Simulation summary

With HSEsol+SOC, we obtain for HfTaNbAu (space group #216) a unit cell volume of 285.2 Å³ and a number of formula units Z of 4.
With r2SCAN, we obtain for La5NdAl6O18 (space group #150) a volume of the unit cell of 325.8 Å³ and a number of formula units Z of 1.
With PBE, we obtain for TiNbN2 (space group Fd-3m) a cell volume of 652.4 Å³ and a number of formula units Z of 16.
With MACE-MPA-0 (machine-learned potential), we obtain for RuCo4Al5 (space group #65) a unit-cell volume of 240.9 Å³ and a number of formula units Z of 2.
Calculations on ScAgZn2 (space group #225) with WC yield a unit cell volume (16 atoms) of 256.6 Å³.
With MACE-MPA-0 (machine-learned potential), we obtain for MoSnSi (space group #153) a cell volume V (9 atoms) of 146.3 Å³.
Calculations on V2RuFe (space group P4/mmm) with PBE yield a volume of the unit cell of 51.27 Å³, a number of atoms in the cell of 4 and a volume per atom of 12.82 Å³.
With PET-OMAD-S (machine-learned potential), we obtain for ScBiAl2O6 (space group R3) a cell volume (hexagonal axes, Z = 3) of 311.3 Å³.
Calculations on Ca3MgGa6O12(O2) (space group Cm) with HSE06 yield a unit cell volume (Z = 2) of 724.3 Å³.
With r2SCAN+D3(BJ), we obtain for L12 Ag3Au (space group #221) a unit cell volume (Z = 1) of 67.76 Å³.
With PET-MAD-S 1.6 (machine-learned potential), we obtain for Ti4NbMo3C4 (space group #160) a volume of the conventional unit cell (hexagonal axes) of 461.4 Å³ and a number of formula units Z of 3.
With r2SCAN+rVV10, we obtain for HgBeO2 (space group P42/mmc) a volume of the unit cell of 174.2 Å³ and a number of formula units Z of 2.